Formula & Space group & Case & Functional & Remark & Result \\
\hline
MnFeSi₂ & Fm-3m & Cu_Mn defect, 1 out of 8 & optB86b-vdW & doubtful: it includes the strain energy of another functional's geometry & substitutional energy 1.06 eV \\
In4Al3As2Sb5 & R3m & +2% uniaxial strain along [0001] & PBEsol & - & calculated energy gap 0.00 eV \\
Co₅Ni₄Pt₄ & I4/m & - & r²SCAN & - & saturation magnetisation μ_0M_s 1.05 T; spin polarisation at the Fermi level -72 % \\
sulfuric acid & C2/c & - & LDA & without LO-TO splitting & highest phonon wavenumber at q = 0 (without LO–TO splitting) 2410 cm⁻¹ \\
Mg3Cd2ZnTe6 & P-4m2 & - & r²SCAN & - & mh* (harmonic average over directions) 0.345 mₑ \\
C12H6N4O2Zn & Pc & electrons & r²SCAN + spin-orbit coupling & The electrons are so heavy that they may hop rather than move in bands, which the calculation assumes & absolute Seebeck coefficient S(T = 900 K) at doping level N = 1e+18 cm⁻³ -753 μV K⁻¹; absolute Seebeck coefficient S(T = 900 K) at doping level N = 1e+19 cm⁻³ -554 μV K⁻¹; absolute Seebeck coefficient S(T = 900 K) at doping level N = 1e+20 cm⁻³ -355 μV K⁻¹; absolute Seebeck coefficient S(T = 900 K) at doping level N = 1e+21 cm⁻³ -148 μV K⁻¹ \\
LaPtAl3 & I4mm & - & r²SCAN & - & elastic constant C11 160 GPa; elastic constant C12 49.8 GPa; elastic constant C13 75.6 GPa; elastic constant C33 164 GPa; elastic constant C44 52.5 GPa; elastic constant C66 48.8 GPa \\
TlAuSe & Cmcm & - & HSE06 & - & calculated energy gap 1.06 eV \\
Tl2ReCl2Br4 & C2/m & (110) surface, 5.7 Å film & PBEsol & not the ground state & surface electron affinity 4.90 eV \\
Zn₂TeCl₂ & C2/m & - & PBEsol+D3(BJ) & - & average DOS within approximately ±0.4 eV of the Fermi level 0.127 states/eV per atom \\
Cu2HgSnTeS3 & Cm & - & r²SCAN & - & 3d-projected local density of states at the Fermi level per eV per copper atom 0.008; 5d-projected local density of states at the Fermi level per eV per mercury atom 0.00; 5s-projected local density of states at the Fermi level per eV per tin atom 0.00; 5p-projected local density of states at the Fermi level per eV per tin atom 0.00; 5s-projected local density of states at the Fermi level per eV per tellurium atom 0.00; 5p-projected local density of states at the Fermi level per eV per tellurium atom 0.010 \\
LaIrAsO & P4/nmm & - & r²SCAN & - & magnitude of the As quadrupole coupling constant 55.3 MHz; highest ν_NQR(As) 27.6 MHz; principal EFG component Vzz at the O site 1.07 ×10²¹ V/m²; O quadrupolar asymmetry parameter ηQ 0.00; magnitude of the O quadrupole coupling constant 0.665 MHz; highest ν_NQR(O) 0.200 MHz \\